DFT results

kesterite Ag<sub>2</sub>ZnSiSe<sub>4</sub>, P atom occupying a Si lattice site by r²SCAN with HSE06 band edges => trap level E<sub>t</sub> − E<sub>v</sub> (1+/0) 1.42 eV, trap depth E<sub>c</sub> − E<sub>t</sub> (1+/0) 0.56 eV, trap level E<sub>t</sub> − E<sub>v</sub> (0/1-) 1.66 eV, trap depth E<sub>c</sub> − E<sub>t</sub> (0/1-) 0.31 eV
Y2RuGe in Amm2 by r2SCAN meta-GGA => Re(ε) at 633 nm -3.9, imaginary permittivity ε″ at 633 nm 23
Sm on InAs(110) by r²SCAN with HSE06 band edges (remark: this method failed a lab check: a barrier's change between two contacts on one III–V crystal; this method failed a lab check: a barrier's change between two nitrides or other such compounds on Si or Ge; 4f levels left out) => electron injection barrier -0.601 eV, hole injection barrier 0.850 eV
WRuCu in I4mm, (110)-plane biaxial strain: +2% by r2SCAN meta-GGA => average volume per atom 14.1 Å³ per atom
Rb<sub>3</sub>Y<sub>3</sub>NbS<sub>8</sub> in R-3m by r²SCAN+rVV10 => nearest-neighbour Nb–S distance 2.55 Å, nearest-neighbour Y–S distance 2.72 Å, nearest-neighbour Rb–S distance 3.27 Å
Ba<sub>3</sub>W<sub>2</sub>O<sub>9</sub> in R-3m by AM05 => computed energy gap 2.76 eV
1T-SiTe<sub>2</sub>, (0001) surface plane, Te termination above Si by r²SCAN+rVV10 => work function 5.07 eV
ZrO<sub>2</sub> in P4<sub>2</sub>/nmc, Pd atom occupying a Zr lattice site by DD-RSH-CAM => ZPL position for electron capture by a center of charge -1 3.80 eV, relaxation energy E<sub>rel</sub> (electron capture, initial charge -1) 1.69 eV, mean energy of the phonons coupled to electron capture by a center of charge -1 49 meV, classical activation energy for non-radiative electron capture by a centre of charge -1 0.66 eV, PL peak position for radiative electron capture by the -1 charge state 2.11 eV, free-to-bound emission linewidth at 300 K (electron capture in charge state -1) 0.79 eV
Th<sub>2</sub>B<sub>2</sub>C<sub>3</sub> in Pnnm, conduction electrons by HSE06 + SOC => (S²σ/τ)_max at T = 600 K 11 ×10¹⁰ W/(m K² s), (S²σ/τ)_max at T = 900 K 19 ×10¹⁰ W/(m K² s)
La<sub>2</sub>Pt<sub>2</sub>Ga in Cmmm by r2SCAN meta-GGA => spectral extent of optical hyperbolicity 0.00 eV, absorptive part ε<sub>2</sub> of the interband dielectric function averaged from 800 to 2500 nm 30
LuScB<sub>2</sub>O<sub>6</sub> in R-3, neutral Lu monovacancy, calculated in a cell of 40 atoms by mBEEF => computed widest band gap in the vicinity of the Fermi level 4.531 eV, computed gap between the highest occupied and lowest unoccupied levels 0.000 eV
PdMo<sub>6</sub>Te<sub>6</sub> in C2 by r²SCAN+rVV10 => area-normalized exfoliation energy 22.4 meV/Å², E<sub>exf</sub> 69 meV per atom, monolayer DOS at E<sub>F</sub> 0.45 per eV per atom, work function of the layer 4.92 eV, layer height h from lowest to highest nucleus 6.41 Å
Li<sub>2</sub>TeCl<sub>6</sub> in P-31m by r²SCAN + SOC => valence-band spin splitting 0.00 meV, valence-band spin-splitting constant 0.00 eV Å, split-off gap in the conduction band 0.66 eV, energy separation of the spin-split conduction bands 0.00 meV, spin-splitting strength α in the conduction band 0.00 eV Å
Ca<sub>5</sub>Si<sub>2</sub>Te<sub>2</sub> in Cmce by r²SCAN+rVV10 shifted to the HSE06 gap => refractive index for 589 nm light polarised parallel to the a-axis 3.73, index of refraction along b at a wavelength of 589 nm 3.72, index of refraction along c at a wavelength of 589 nm 3.96
ScGaS<sub>3</sub> in Cmc2<sub>1</sub> by r²SCAN+rVV10 => shear modulus μ 22 GPa, modulus of elasticity 55 GPa
ordered In<sub>0.2</sub>Ga<sub>0.8</sub>P<sub>0.4</sub>As<sub>0.6</sub> in I-4m2 by GGA-PBEsol => average electron effective mass 0.04 m_e